Computed values

When Fr2TlVF6 [R-3m] is calculated with r2SCAN+U, the energy above hull is 0.0 meV/atom, the density is 6.71 g/cm³ and the formation energy with spin-orbit coupling is -2.900 eV/atom.